Computed values

SiGe [P-3m1], (0001) in-plane biaxial strain of +1% by PET-OMat-S (machine-learned potential) => elastic strain energy 2.466 meV atom⁻¹, mean in-plane normal stress in the tension-positive convention 1.763 GPa
cubic diamond (C), (001) in-plane biaxial strain of -1% by PBE+D3(BJ) => elastic strain energy 4.096 meV atom⁻¹, mean in-plane normal stress in the tension-positive convention -11.70 GPa
FeNi2O4 [Fd-3m], (001) in-plane biaxial strain of +1% by MACE-MPA-0 (machine-learned potential) => elastic strain energy 1.346 meV atom⁻¹, mean in-plane normal stress in the tension-positive convention 2.042 GPa
BaAlGeH [P3m1], +2% biaxial strain in the (0001) plane, other dimensions held by PBEsol => elastic strain energy 7.496 meV atom⁻¹, mean in-plane normal stress in the tension-positive convention 2.874 GPa
Al4P2AsSb [Cm], uniaxial [010] strain of +1.5% by PET-OMAD-S (machine-learned potential) => elastic strain energy 1.283 meV atom⁻¹, axial stress under uniaxial loading (tensile positive) 1.248 GPa
Pb3Ti2SnO9 [P4mm], (001) in-plane biaxial strain of +1.5% by r²SCAN (remark: doubtful: it includes the strain energy of another functional's geometry) => elastic strain energy 1.955 meV atom⁻¹
Mn2Ir2SnSi [Pmn2_1], (001) in-plane biaxial strain of +1% by PET-OMat-S (machine-learned potential) => elastic strain energy 0.620 meV atom⁻¹, mean in-plane normal stress in the tension-positive convention 0.650 GPa
YAlN2 [P3m1], (0001) in-plane biaxial strain of +1.5% by LDA => elastic strain energy 3.018 meV atom⁻¹, mean in-plane normal stress in the tension-positive convention 2.279 GPa